DFT results

With r2SCAN+rVV10, we obtain for cubic InAs(100) with a cubic NaBr(100) overlayer, coincidence cell 2 a work of separation per unit area of 0.469 J m⁻², a minimum distance across the interface d_min of 2.97 angstrom and an interface dipole Δ of -0.841 eV. Calculations on Cmcm ScGe2(010) on Fm-3m Cu(100) with r2SCAN+rVV10 yield a work of separation per unit area of 2.98 J m⁻², a minimum distance across the interface d_min of 2.40 angstrom and a Φ(ScGe₂) − Φ(Cu) of 0.574 eV. With r2SCAN+rVV10, we obtain for Sn(100) on B-ended ScB2(11−21) (aluminium diboride structure) an interface separation energy of 1.91 J m⁻², a W_adh (upper limit 2 × metal surface energy) of 1.19 J m⁻², an equilibrium wetting angle θeq of 0 ° and an interlayer distance at the interface of 2.10 angstrom. Calculations on cubic La₂Hf₂O₇(110) with a cubic NbRuSb(110) overlayer with r2SCAN+rVV10 yield a work of separation per unit area of 1.08 J m⁻², a minimum distance across the interface d_min of 1.95 angstrom and an interface dipole Δ of 1.36 eV. With r2SCAN+rVV10, we obtain for cubic ScB₁₂(110) with a rhombohedral Ni₃Se₂(011̄2) overlayer a work of separation per unit area of 2.02 J m⁻², a minimum distance across the interface d_min of 1.93 angstrom and a Φ(Ni₃Se₂) − Φ(ScB₁₂) of 0.99 eV. With r2SCAN+rVV10, we obtain for rhombohedral In₆WO₁₂(112̄0) with a monoclinic Ni₃Sn₄(001) overlayer (remark: this method failed a lab check: work of separation) a work of separation per unit area of 1.25 J m⁻². Calculations on Im-3m K(110) on I4/mmm TiAl3(112) with r2SCAN+rVV10 yield a work of separation per unit area of 0.796 J m⁻², a minimum distance across the interface d_min of 3.21 angstrom and a Φ(K) − Φ(TiAl₃) of -1.85 eV. With r2SCAN+rVV10, we obtain for HfO₂(110) (Pca2₁) with an orthorhombic Si₂CN₄(100) overlayer a work of separation per unit area of 2.02 J m⁻², a minimum distance across the interface d_min of 1.63 angstrom and an interface dipole Δ of 1.77 eV. Calculations on I4/mmm Bi2O2Se(112) on P63/mmc K3As(10-10) with r2SCAN+rVV10 yield a work of separation per unit area of 0.859 J m⁻² and a minimum distance across the interface d_min of 2.50 angstrom. Calculations on monoclinic ScTaO₄(110) with a tetragonal NbGa₃(112) overlayer, coincidence cell 3 with r2SCAN+rVV10 (remark: this method failed a lab check: work of separation) yield a work of separation per unit area of 0.933 J m⁻². With r2SCAN+rVV10, we obtain for rhombohedral ZnSnO₃(112̄0) with a cubic HoMg(100) overlayer (remark: this method failed a lab check: work of separation) a work of separation per unit area of 5.10 J m⁻². With r2SCAN+rVV10, we obtain for orthorhombic GeS(100) with a hexagonal WS₂(0001) overlayer a work of separation per unit area of 0.387 J m⁻², a minimum distance across the interface d_min of 3.31 angstrom and an interface dipole Δ of 0.0355 eV.